DFT-r2SCAN gives TaPt3Cu intermetallic (No. 15) a N_5d(EF) of Ta in states/(eV·Ta atom) of 0.66, a N_5d(EF) of Pt in states/(eV·Pt atom) of 0.33 and a N_3d(EF) of Cu in states/(eV·Cu atom) of 0.14.
RPBE predicts that Cu3Nb2O8 (P-1) (compare: mixture) has a volume calculated with the RPBE functional of 13.20 Å3/atom, an energy of formation E_f at the RPBE level of -1.510 eV/atom and a highest RPBE on-site magnetic moment of 0.59 μB.